Calculated properties

BeMgTe2 (Pmc21) by r²SCAN+rVV10 => net moment per formula unit 0.00 μB
Mn3Cs2GeF12 (R-3m) by r2SCAN meta-GGA (remark: another spin order may be lower) => net moment 5.00 μB/formula unit
Be2W (P6/mmm) by DFT (PBE) => net moment per formula unit 0.00 μB
LaCdTl (P63mc) by r2SCAN meta-GGA => total magnetic moment 0.00 μB/formula unit
AlScTeO6 (P312) by r2SCAN meta-GGA => net moment per formula unit 0.00 μB
BaAmVO4 (I4mm) by r²SCAN+U => net magnetic moment 8.00 μB per formula unit
NiPd4 (Immm) by PBEsol+SOC (remark: another spin order may be lower) => total spin moment 2.2 μB/formula unit
HgCs3Br5 (I4/mcm) by r²SCAN+rVV10 => magnetic moment per formula unit 0.00 μB
InSi2Sb (I-42d) by r²SCAN+rVV10 => total magnetization per formula unit 0.00 μB
MnRbCl3 (Imma) by r²SCAN+U => total magnetization per formula unit 0.00 μB
Al10Si21As9 (P-4m2) by r2SCAN meta-GGA => total magnetic moment 0.00 μB per formula unit
CoMo4B3 (I4/mcm) by DFT (PBE) => magnetic moment 0.00 μB/formula unit
TaTi2O6 (P42/mnm) by r2SCAN meta-GGA => magnetic moment 1.00 μB/formula unit
BiPbLiCl6 (P-6) by r²SCAN+rVV10 => net moment 0.00 μB/formula unit
LuBa2F7 (P-1) by r2SCAN meta-GGA => total spin moment per formula unit 0.00 μB
NbCl4 (I4/mmm) by r²SCAN+rVV10 => magnetic moment 0.00 μB/formula unit
Co4Mn11O24 (Cm) by r²SCAN+U => total spin moment per formula unit 25.00 μB
RbKPuBr6 (Cc) by r²SCAN+U => net moment per formula unit 4.00 μB
Sc3B (R-3m) by r2SCAN meta-GGA (remark: the magnetic order is undecided) => magnetic moment 1.25 μB per formula unit
scheelite-type MoBaO4 by r²SCAN+U => total spin moment 0.00 μB/formula unit
Ce2BeAs2Te (P-6m2) by RPBE+D3 (remark: another spin order may be lower) => total magnetization per formula unit 2.00 μB
Be2BaP2 (P-3m1) by r2SCAN meta-GGA => net moment per formula unit 0.00 μB
Y2La3C (P63/mmc) by r2SCAN meta-GGA => net magnetic moment 0.58 μB per formula unit
AlHS2 (Cmc21) by r²SCAN+rVV10 => net magnetic moment 0.00 μB per formula unit
orthorhombic AlAgO2 by HSE06 hybrid DFT => magnetic moment 0.00 μB/formula unit
Bi2CuO6 (C2) by DFT (PBEsol) (remark: another spin order may be lower) => total magnetization per formula unit 0.93 μB
Mo8ZrSc7Ba16O48 (I4/mmm) by r²SCAN+U (remark: the magnetic order is undecided) => net magnetic moment 3.00 μB per formula unit
Mn2SrC2 (I4/mmm) by r2SCAN meta-GGA (remark: other calculations of this phase find no net moment) => net magnetic moment 4.11 μB/formula unit
PdPtFe2 (Cmmm) by r2SCAN meta-GGA => magnetic moment per formula unit 6.94 μB
anti-Th3P4-type Bi3La4 by r2SCAN meta-GGA => magnetic moment per formula unit 2.69 μB
VBaP (P4/nmm) by r²SCAN+rVV10 => net moment 0.00 μB/formula unit
Al3Si4Sb3 (C2) by r²SCAN+rVV10 => net magnetic moment 0.00 μB per formula unit